Simulation summary

[r2SCAN] Nd2Ge2O7 [Fd-3m, No. 227]: volume of the conventional unit cell = 1050 Å³, number of formula units Z = 8
[Stillinger-Weber (force field)] Hg3S2Te [P6_3mc, No. 186]: volume of the conventional unit cell (12 atoms) = 331.0 Å³
[r2SCAN] Sr3NiZn2Sb4 [Cm, No. 8]: volume of the conventional unit cell = 545.0 Å³, number of formula units Z = 2
[PBEsol] VMn2Hf [Fm-3m]: volume of the conventional unit cell = 212.1 Å³, number of atoms in the cell = 16, volume per atom = 13.25 Å³
[MS-B86bl] fluorite-type SnO2: volume of the conventional unit cell = 133.3 Å³, number of formula units Z = 4
[BEEF-vdW] V4Cr [R-3m, No. 166]: volume of the conventional unit cell (hexagonal axes, 15 atoms) = 195.4 Å³
[HSE06] Ni2BiCuIn8 [P422, No. 89]: volume of the conventional unit cell (Z = 1) = 260.4 Å³
[MACE-MPA-0 (machine-learned potential)] Co5Ni3 [I-4m2]: volume of the conventional unit cell = 175.3 Å³, number of atoms in the cell = 16